| Compound | Symmetry | System | Functional | Result |
|---|---|---|---|---|
| ZrPdGe | P6̄2m, hexagonal | - | GGA-PBEsol | lowest ω_opt(Γ) (< 0 if imaginary) 87.34 cm⁻¹ |
| SmOCl | P4/nmm, tetragonal | negative charge carriers (e⁻) | r2SCAN+SOC | peak thermoelectric power factor per relaxation time at room temperature for a thermopower magnitude of 100 μV/K or more 3.1 ×10¹⁰ W/(m K² s); peak thermoelectric power factor per relaxation time at 600 K for a thermopower magnitude of 100 μV/K or more 9.4 ×10¹⁰ W/(m K² s) |